First-principles data

compound; symmetry; functional; remark; total spin moment [μB per formula unit]
Mn2AlSi; P4/mmm, tetragonal; r²SCAN+rVV10; another spin order may be lower; 2.70
AlBN2; Pm, monoclinic; r2SCAN; -; 0.00
ScMgAl2; I4/mmm, tetragonal; r²SCAN+rVV10; -; 0.00
Li2La8Si6O25; P3, trigonal; r2SCAN; -; 0.00
LiLu2NbO6; R3, rhombohedral; r2SCAN; -; 0.00
HfMnCuP; I41/amd, tetragonal; PBE; -; 0.00
FeZr2Ga2; P4/mbm, tetragonal; rSCAN; another spin order may be lower; 1.62
CeRu3Ge2; P6/mmm; PBE; -; 0.00
BaCa2Bi2; Pnma, orthorhombic; r²SCAN+rVV10; -; 0.00
InGa4AsP4; Imm2, orthorhombic; HSE06; -; 0.00
CaRuO3; I4/mcm, tetragonal; PBE; -; 1.87
Ba3PbNd8Pd4O20; P1, triclinic; r2SCAN; 4f moments left out; 0.00
K2PtTe3; C2/m, monoclinic; r²SCAN+rVV10; -; 0.00
Pd14PtSe; Amm2, orthorhombic; r2SCAN; -; 4.11
Hf2SbN2; C2/m; r2SCAN; -; 0.00
Cr3TiTe8; P-3m1; r²SCAN+rVV10; -; 7.64
ScRuP; Pnma, orthorhombic; r2SCAN; -; 0.00
Mg4MnPd15; P4/mmm, tetragonal; r2SCAN; the magnetic order is undecided; 0.00
CaCuSF; P4/nmm; r²SCAN+rVV10; -; 0.00
Ti2CP; P63/mmc, hexagonal; PBEsol; -; 0.00
Sr2Ni3; Cmce, orthorhombic; r2SCAN; -; 0.00
Ca3MnCuO5; Imm2; r²SCAN+rVV10; another spin order may be lower; 4.01
TbPd2As2; I4/mmm, tetragonal; r2SCAN; 4f moments left out; 0.00
MgZnPbMnO6; R3, rhombohedral; r2SCAN; another spin order may be lower; 3.0
U2SbN2; P-3m1, trigonal; HSE06; another spin order may be lower; 3.19
MnNi6Zn; P4/mmm, tetragonal; MS1; -; 6.55
Li3Zr6O2; P-3m1, trigonal; r2SCAN; -; 0.00
Li3CrO8; I-42m, tetragonal; PBEsol+SOC; another spin order may be lower; 1.00
Nb6InSb; Pm-3; r2SCAN; the magnetic order is undecided; 0.60
MgPt4Ni2Pd2; Imm2, orthorhombic; HSE06; another spin order may be lower; 3.52
Ni14RhCu; Amm2; r2SCAN; -; 10.86
YCuMgS3; Cmcm, orthorhombic; r²SCAN+rVV10; -; 0.00